{"compound": "C12H14O16Zn3", "space_group": "No. 2", "system": "CB electrons", "method": "r²SCAN+SOC", "remark": "The electrons are so heavy that they may hop rather than move in bands, which the calculation assumes", "Seebeck coefficient at 600 K (doping 1e+18 per cm³) [μV/K]": -775, "Seebeck coefficient at 600 K (doping 1e+19 per cm³) [μV/K]": -576, "Seebeck coefficient at 600 K (doping 1e+20 per cm³) [μV/K]": -377, "Seebeck coefficient at 600 K (doping 1e+21 per cm³) [μV/K]": -176}
{"compound": "4H-Ag", "space_group": "No. 194", "system": "+2% biaxial (0001) strain at constant perpendicular cell length", "method": "r2SCAN meta-GGA", "remark": "without LO-TO splitting", "highest zone-center phonon frequency [cm⁻¹]": 156}
{"compound": "Ba2Ni3F10", "space_group": "No. 12", "method": "r²SCAN+U", "formation energy [eV per atom]": -3.09}
{"compound": "Ca2OsO6", "space_group": "No. 136", "method": "r2SCAN meta-GGA", "volume [Å³ per atom]": 13.7}